crystal, symmetry, system, method, remark, result, experimental value
Rb2CeTe3, C2/m, -, r2SCAN+rVV10, -, occupied Te 5s band center relative to the valence band maximum -9.32 eV; 5p-projected electron count per Te site in the occupied bands 4.7; occupied Te 5p band center relative to the valence band maximum -0.90 eV, -
Cu4Sr3As4, "P-3m1, #164", -, r2SCAN, -, modulus of rigidity 31.9 GPa; modulus of elasticity 82.6 GPa; Poisson's ratio σ 0.29; density ρ 5.72 g/cm^3; bulk modulus (K) 65.8 GPa; universal elastic anisotropy index 0.46, -
C7H3O2N2Cl, P-1, -, r2SCAN+rVV10, -, VB1–VB2 splitting 0.30 eV, -
tetragonal CaSi2, -, -, r2SCAN, -, modulus of rigidity 43.2 GPa; modulus of elasticity 106 GPa; Poisson's ratio σ 0.23; density ρ 2.61 g/cm^3; bulk modulus (K) 63.3 GPa; universal elastic anisotropy index 0.42, "density = 2.58 g/cm³ (α-ThSi2 type, high-pressure high-temperature synthesised form, X-ray diffraction)"
Al8Au4BaGe, "P4mm, #99", -, r2SCAN, -, formation energy -0.53 eV per atom, -
antiperovskite Co3MgC, -, -, r2SCAN, -, N(EF) 0.38 per eV per atom, -
Pd2KO3, "R-3m, #166", -, r2SCAN shifted to the HSE06 gap, -, computed absorption onset energy minus bandgap 0.29 eV; direct absorption edge (α = 10 μm⁻¹) 2.77 eV; α at 589 nm (direct transitions only) 0.71 per μm; ideal PCE at 0.5 μm absorber thickness (direct transitions only) 12.2 %, -
Rh3Co2Ge3, "Pbam, #55", -, r2SCAN, -, bulk elastic modulus 173 GPa, -
Ti5Si3B(0001), "P63/mcm, #193", "top layer a half-occupied layer of Ti2B, then Ti3Si3", r2SCAN, -, "shift of the outer Ti atoms toward the vacuum, relative to the slab midplane -0.06 Å; shift of the outer B atoms toward the vacuum, relative to the slab midplane -0.56 Å", -
SnGa4Mg5, "P4/mmm, #123", -, r2SCAN, -, mean Bader charge on magnesium atoms 1.51 e; mean Bader charge on gallium atoms -1.58 e; mean Bader charge on tin atoms -1.22 e, -
TaTi15O32, "P-4m2, #115", -, r2SCAN+U, "metallic, and in good metals electrons carry most of the heat", Pugh's ratio B/G 3.11; longitudinal sound velocity 8.14 km/s; shear sound velocity 3.86 km/s; average sound speed v_avg 4.34 km/s; characteristic Debye temperature Θ 572 K; minimum lattice thermal conductivity 1.7 W/(m K), -
VTiHfS6, "P312, #149", -, r2SCAN+D3(BJ), -, formation energy -1.47 eV per atom, -